Simulation summary

| compound | space group | system | method | remark | result |
|---|---|---|---|---|---|
| La3Ge | I4/mmm | - | DFT-r2SCAN | doubtful | bare c-axis plasma frequency ωp,c 4.400 eV |
| SrSi | R-3m | on the lattice of SrAl | DFT-PBEsol | doubtful | bare c-axis plasma frequency ωp,c 1.879 eV |
| BaMgAu2Zn2 | P-3m1 | - | DFT-r2SCAN | doubtful | bare c-axis plasma frequency ωp,c 2.429 eV; bulk resistivity × MFP, c direction 41.93 10⁻¹⁶ Ω m² |
| MoCu2 | P6/mmm | - | DFT-r2SCAN | doubtful | bare c-axis plasma frequency ωp,c 7.150 eV |